r²SCAN predicts that Ga3Sr (P6_3/mmc) has a mean Bader charge (Sr) of 1.35 e and a mean Bader charge (Ga) of -0.45 e.
r2SCAN+rVV10 gives CuTl2I3 (Pnnm) a mean Bader charge (Tl) of 0.59 e, a mean Bader charge (Cu) of 0.34 e and a mean Bader charge (I) of -0.51 e.
r2SCAN+U gives WK3F8 (Cmc2_1) a mean Bader charge (K) of 0.90 e, a mean Bader charge (W) of 3.18 e and a mean Bader charge (F) of -0.74 e.
r²SCAN gives PtRh6Mo (P4/mmm) a mean Bader charge (Mo) of 1.07 e, a mean Bader charge (Rh) of -0.12 e and a mean Bader charge (Pt) of -0.35 e.
r²SCAN predicts that MgAl2 (P63/mmc) has a mean Bader charge (Mg) of 1.53 e and a mean Bader charge (Al) of -0.76 e.
r²SCAN gives NdZn5 (P6/mmm) a mean Bader charge (Nd) of 1.43 e and a mean Bader charge (Zn) of -0.29 e.
r2SCAN+rVV10 predicts that C16H10N4 (C2) has a mean Bader charge (C) of 0.27 e, a mean Bader charge (H) of 0.08 e and a mean Bader charge (N) of -1.28 e.
r²SCAN predicts that AlCa2GeAs (P2_1/m) has a mean Bader charge (Ca) of 1.41 e, a mean Bader charge (Al) of 1.62 e, a mean Bader charge (Ge) of -2.39 e and a mean Bader charge (As) of -2.06 e.
r²SCAN predicts that SrMg2Ni2 (I4/mmm) has a mean Bader charge (Sr) of 1.30 e, a mean Bader charge (Mg) of 1.34 e and a mean Bader charge (Ni) of -1.99 e.
r²SCAN gives IrRhLa2P2O2 (P-4m2) a mean Bader charge (La) of 2.00 e, a mean Bader charge (Rh) of -0.17 e, a mean Bader charge (Ir) of -0.45 e, a mean Bader charge (P) of -0.35 e and a mean Bader charge (O) of -1.34 e.
r2SCAN+U gives UIn2Br2Cl4 (C2/m) a mean Bader charge (In) of 0.81 e, a mean Bader charge (U) of 2.36 e, a mean Bader charge (Br) of -0.64 e and a mean Bader charge (Cl) of -0.68 e.
r²SCAN gives RhCo4Hf (F-43m) a mean Bader charge (Hf) of 1.67 e, a mean Bader charge (Co) of -0.23 e and a mean Bader charge (Rh) of -0.73 e.